Formula  Space group  Method  Remark  Result
Li4Mg2GeSi3Te4S8  P1  r²SCAN  -  V/N 24 A^3/atom
Rb2TlInO4  P2/m  r²SCAN  -  principal component of the electric field gradient at the thallium site 14.2 ×10²¹ V/m²; asymmetry parameter of the electric field gradient at Tl 0.21; principal component of the electric field gradient at the indium site 6.14 ×10²¹ V/m²; asymmetry parameter of the electric field gradient at In 0.10; magnitude of the In quadrupole coupling constant 115 MHz; highest In NQR frequency 19.1 MHz
Ga2V4O9  P-3c1  r2SCAN+rVV10  -  maximum atomic magnetic moment μ_max 1.48 Bohr magnetons; μ0M 0.00 T; energetic preference for ferromagnetism over the lowest-lying alternative ordering -16 meV per magnetic atom
ZrTaSi  Imma  LDA  -  formation energy -0.5 eV per atom
LaGdCu2O2Se2  P4mm  r²SCAN  -  formation energy relative to the convex hull 7 meV per atom; E_coh 5.49 eV per atom; ρ 7.31 g/cm3
amorphous As23Se61Te16  -  r2SCAN with HSE06's shift  a learned potential made the glass  index of refraction at 1550 nm 3.063
MgTaN2  I41/amd  r²SCAN  -  calculated electronic band gap 0.0 eV
KAuH2Cl8  P-1  r2SCAN+rVV10  -  formation energy relative to the convex hull 33 meV per atom; E_coh 2.45 eV per atom; ρ 2.99 g/cm3; SOC-corrected formation energy -0.800 eV per atom
Li3RhF6  R-3  r²SCAN  -  formation energy relative to the convex hull 18 meV per atom; E_coh 4.18 eV per atom; ρ 3.76 g/cm3
CuAlSTe  Cc  r²SCAN  -  softest optical mode frequency at q = 0 (negative if unstable) 72.41 cm^-1; direction-averaged optical dielectric constant 7.490; isotropically averaged refractive index n(λ → ∞) 2.737
SrPd2Bi2  P21/m  r2SCAN+rVV10  -  formation energy -0.6 eV per atom
HfMn6Sn6  P6/mmm  r2SCAN+DMFT at 600 K with a fixed double counting, paramagnetic  -  PM-state E_gap (DMFT) 0.0 eV; largest instantaneous local magnetic moment along one axis from DMFT 3.18 Bohr magnetons; largest PM-state long-lived site magnetic moment along one axis calculated with DMFT 2.80 Bohr magnetons
Y5NS5  C2/m  r²SCAN  -  formation energy -2.2 eV per atom
Sr2ZnO3  C2/c  r²SCAN  -  root mean square displacement (RMSD) of Sr along the crystallographic a axis at 298 K 0.102 Å; rms displacement of Sr along the b axis at 298 K 0.076 Å; rms displacement of Sr along c at 298 K 0.080 Å; root mean square displacement (RMSD) of Zn along the crystallographic a axis at 298 K 0.085 Å; rms displacement of Zn along the b axis at 298 K 0.073 Å; rms displacement of Zn along c at 298 K 0.076 Å
Pnma YF3(101) on I41/a CaMoO4(112)  -  r2SCAN+rVV10  -  work of separation 0.863 J m-2; minimum distance across the interface d_min 2.29 Å; interface dipole 0.472 eV
RuIn4  Im-3m  r²SCAN  -  interband imaginary permittivity ε″ at 3 eV 14; interband imaginary permittivity ε″ at 5 eV 6.4
CuMnVO4  Cmcm  Boltzmann equation in r2SCAN+U  -  mean phonon Γ/ω (r2SCAN+U, 300 K) 14.6 %
ZrTe3  Cmcm  r2SCAN+rVV10  -  Zr-4d N(EF) per eV per Zr atom 0.19; Te-5s N(EF) per eV per Te atom 0.013; Te-5p N(EF) per eV per Te atom 0.28
NbPOCl8  Pnma  r2SCAN+rVV10 shifted to the HSE06 gap  -  refractive index along the a axis at 589 nm 2.00; n (E ∥ b, λ = 589 nm) 2.06; refractive index along the c axis at 589 nm 1.91
Mg8Cd8S4AsTe11  C2  LDA  doubtful: the moment doesn't fit the electron count, so bands are partly filled on this k-mesh  maximum local spin moment 0.555 Bohr magnetons
SrCoIrB2  I-4m2  r²SCAN  -  elastic stiffness C11 271 GPa; elastic stiffness C12 89.4 GPa; elastic stiffness C13 38.9 GPa; elastic stiffness C33 145 GPa; elastic stiffness C44 41.2 GPa; elastic stiffness C66 132 GPa
Sr4P2O  P21/m  r2SCAN+rVV10  -  me* (2° from a*) 0.21 m_0; electron effective mass along the b axis 0.22 m_0; electron m* at 2° relative to the c axis 0.59 m_0
Tl2NiRh3F12  R-3m  r2SCAN+U  -  transport spin polarization Pt -100 %
SrNi5Zn7  Imm2  r²SCAN  -  lightness (L*) 81; CIE 1976 a* coordinate 1; color parameter b* 3; chroma C* 3